C40 NbSi2; LDA; total magnetic moment 0.00 μB per formula unit
SrSiN2 (space group #33); r²SCAN; net moment per formula unit 0.00 μB